DFT results

At the DFT-r2SCAN level, Ca3ZnAl4 intermetallic in Pmmn, #59 shows a worst-axis resistivity scaling figure of merit ρ_0 × λ of 71.9 ×10⁻¹⁶ Ω m².